DFT results

[r²SCAN] CeRh₃ (Pm3̄m, #221): L* value = 79, CIELAB a* (+ red, − green) = 15, CIELAB yellow-blue coordinate b* = 5, C* = 15
[r²SCAN] Ga₂Pd₅Sn (I4/mcm, #140): L* value = 81, CIELAB a* (+ red, − green) = -3, CIELAB yellow-blue coordinate b* = 4, C* = 5
[r²SCAN] Co₈Si (I4/mmm, #139): L* value = 84, CIELAB a* (+ red, − green) = 0.00, CIELAB yellow-blue coordinate b* = 4, C* = 4
[r²SCAN] Sc₃Si₄Y₂ (P2₁/c, #14): L* value = 74, CIELAB a* (+ red, − green) = 0.00, CIELAB yellow-blue coordinate b* = 4, C* = 4
[r²SCAN] CuLaMg₄ (P6̄2m, #189): L* value = 85, CIELAB a* (+ red, − green) = -2, CIELAB yellow-blue coordinate b* = 7, C* = 7
[r²SCAN] GaNb₆V (Pm3̄, #200): L* value = 84, CIELAB a* (+ red, − green) = -2, CIELAB yellow-blue coordinate b* = 3, C* = 4
[r²SCAN] L10 InMg: L* value = 93, CIELAB a* (+ red, − green) = -1, CIELAB yellow-blue coordinate b* = 0.00, C* = 2
[r²SCAN] InPd₂Sc₄Zn (R3̄m, #166): L* value = 65, CIELAB a* (+ red, − green) = 1, CIELAB yellow-blue coordinate b* = -1, C* = 2